DFT results

DFT-HSE06 predicts that Hf on Al's site next to Mg on Al's site in θ-Al2O3 (C2/m) has a total magnetic moment in charge state +1 of 1 μ_B, a total magnetic moment in charge state 0 of 0 μ_B, a total magnetic moment in charge state -1 of 1 μ_B and a total magnetic moment in charge state -2 of 0 μ_B.
r2SCAN with HSE06 band edges gives Hᵢ in orthorhombic perovskite LaInO₃ (in the growth that favours it most) a defect formation energy E^f for a mid-gap Fermi level of 0.61 eV.
HSE06 + SOC gives an In₀.₂₅Al₀.₁₈₇₅Ga₀.₅₆₂₅As/In₀.₁₈₇₅Ga₀.₈₁₂₅As₀.₇₅Sb₀.₂₅ heterostructure on GaAs(001) a conduction band offset ΔE_c (positive if lower in In₀.₂₅Al₀.₁₈₇₅Ga₀.₅₆₂₅As) of -0.0769 eV, a valence band offset ΔE_v (positive if lower in In₀.₁₈₇₅Ga₀.₈₁₂₅As₀.₇₅Sb₀.₂₅) of -0.462 eV, a calculated band gap E_g of In₀.₂₅Al₀.₁₈₇₅Ga₀.₅₆₂₅As of 1.26 eV and a calculated band gap E_g of In₀.₁₈₇₅Ga₀.₈₁₂₅As₀.₇₅Sb₀.₂₅ of 0.726 eV.
DFT-r2SCAN gives Rb2Li2ThO4 (C2/m) a valence-band separation E_v1 − E_v2 of 0.16 eV.
r2SCAN+rVV10 gives Y₃ScSe₆ (#148) a Sc–Se nearest-neighbor distance of 2.66 Å and an Y–Se nearest-neighbor distance of 2.80 Å.
r2SCAN+D3(BJ) predicts that Sn₄TiS₄Se₆ (#156) (at 1 GPa) has a lowest ω_opt(Γ) (< 0 if imaginary) of 15.38 cm⁻¹.
DFT-r2SCAN predicts that ScCu₆Si₂ (#123) has a magnetic moment per atom of 0.00 Bohr magnetons per atom.
DFT-r2SCAN predicts that CdInAlSe3Te (P1) (+3.6% uniaxial strain along [100], other dimensions held) (remark: without LO-TO splitting) has a highest Γ-point phonon frequency of 343 cm⁻¹.
r2SCAN with HSE06 band edges predicts that V_{Sr} in Sr₂AlNbO₆ (#225) (in the growth that favours it most) (remark: further charges may be stable) has a ΔE_f(q = +2) with the Fermi energy at the VBM of 3.62 eV, a ΔE_f(q = 0) with the Fermi energy at the VBM of 4.29 eV, a ΔE_f(q = -1) with the Fermi energy at the VBM of 4.37 eV and a ΔE_f(q = -2) with the Fermi energy at the VBM of 4.86 eV.
DFT-r2SCAN gives SrAlInSnO₆ (#146) (-1% biaxial strain in the (11-20) plane) a calculated electronic band gap of 3.56 eV.
DFT-r2SCAN predicts that PdCuAg2 (Pmma) has a small-sphere absorption in water over the 400–700 nm range of 24 μm²/μm³ and a small-sphere absorption in water over the 700–1350 nm range of 4.8 μm²/μm³.
DFT-r2SCAN predicts that Hf₂Ta₂C₃ (#12) has a Ta–C nearest-neighbor distance of 2.16 Å and a Hf–C nearest-neighbor distance of 2.26 Å.
DFT-r2SCAN gives the (110) surface plane of Ta₃Al₂C (#213) (terminated by 2 Ta, with 2 Al beneath) a WF of 4.23 eV.
DFT-r2SCAN gives YRhBi (#189) an E_form of -0.83 eV per atom.
DFT-r2SCAN predicts that La2Y2Ge2N (I4/mmm) has a ratio of bulk to shear moduli (K/G) of 1.64, a longitudinal sound velocity v_L of 4.96 km/s, a v_t of 2.87 km/s, a Debye sound velocity v_D of 3.19 km/s, a Θ_D of 325 K and a lower limit of lattice thermal conductivity of 0.70 W/m-K.
DFT-HSE06 predicts that Zr₃SiSe₃ (#214) has a calculated electronic band gap of 0.00 eV.
DFT-HSE06 predicts that galena (PbS) (Fm-3m) (+1% uniaxial strain along [110]) has a lowest ω_opt(Γ) (< 0 if imaginary) of 21.99 cm⁻¹.
DFT-r2SCAN gives Mg₂PtIn (#123) a worst-axis resistivity scaling figure of merit ρ_0 × λ of 12.8 ×10⁻¹⁶ Ω m².
SevenNet-l3i5 (machine-learned potential) gives Cd₃Hg₂SSe₄ (#160) a lowest ω_opt(Γ) (< 0 if imaginary) of 20.35 cm⁻¹.
DFT-PBEsol gives MgCd₃Zn₂S₆ (#156) (on the lattice of MgCd3Zn2Se6) a bulk modulus of 33 GPa.
DFT-r2SCAN predicts that ordered Sn₀.₅Si₀.₅O₂ (#63) has a bulk modulus of 117 GPa.
DFT-PBEsol gives Y₃ScPt₄Ag₄ (#8) (+3.6% uniaxial strain along [100], other dimensions held) a N(E) within ~0.4 eV of E_F of 0.484 states/eV per atom, an elastic strain energy of 13.22 meV/atom and a σ (uniaxial, tension positive) of 5.774 GPa.
HSE06 with r2SCAN's spin-orbit shift gives a W₀.₅Mo₀.₅Se₂/WSeTe van der Waals heterostructure a calculated band gap E_g of WSeTe of 1.49 eV and a calculated band gap E_g of W0.5Mo0.5Se2 of 1.76 eV.
DFT-r2SCAN predicts that Zr₄NbHgCdTlB₈ (#156) has a density of 8.17 g cm⁻³, a decomposition energy ΔE_d (compound minus competing phases) of 66 meV/atom, a cohesive energy of 5.91 eV per atom and a total density of states (TDOS) at E_F of 0.18 per eV per atom.
the study of a defect (r2SCAN, against HSE06's band edges) predicts that Hᵢ in Be₈Hg₂Po₇Te₃ (#1) has a defect formation enthalpy at mid-gap E_F under the growth conditions most favourable to the defect of 1.26 eV.
DFT-r2SCAN predicts that PdAuZn (#8) has a stiffness matrix element C11 of 198 GPa, a stiffness matrix element C12 of 150 GPa, a stiffness matrix element C13 of 112 GPa, a stiffness matrix element C22 of 193 GPa, a stiffness matrix element C23 of 127 GPa and a stiffness matrix element C33 of 223 GPa.
DFT-r2SCAN predicts that Yb4Zr3O12 (P1) has an average volume per atom of 12.7 A^3/atom.
r2SCAN+U predicts that Ba₂PuSbO₆ (#12) has an average QTAIM charge of Ba of 1.58 e, an average QTAIM charge of Pu of 2.08 e, an average QTAIM charge of Sb of 3.02 e and an average QTAIM charge of O of -1.38 e.
DFT-r2SCAN gives V_{Ni}⁰ in Co₃NiSi₈ (#221) (Ni-rich) an energy of formation with atoms fixed at their unrelaxed positions of 2.63 eV and a change in total magnetization of 0.0 μ_B.
WC gives K₄Li₄SeSTe₂ (#107) an E_form of -1.14 eV per atom.
DFT-r2SCAN gives Ho₄PdGa₁₂ (#229) a superconducting transition temperature for μ* = 0.10 without 4f moments of 0.00 K and a superconducting transition temperature for μ* = 0.16 without 4f moments of 0.00 K.
r2SCAN+U predicts that LaFeIrO₆ (#149) has an energy above the convex hull of 10 meV/atom, a density of 6.66 g cm⁻³ and a ΔH_f (incl. SOC) of -1.941 eV per atom.